Simulation summary

formula  space group  functional  clean-limit London penetration depth (r2SCAN, with any spin-orbit correction) [nm]  clean-limit coherence length (r2SCAN, with any SOC correction) [nm]  r2SCAN λ⟨ω²⟩ with spin-orbit correction where applied [meV²]  α²F-weighted log-average phonon energy from r2SCAN, including any correction for SOC [meV]
Sc4TiN5  I4/m  r²SCAN  57  4490  748  38.9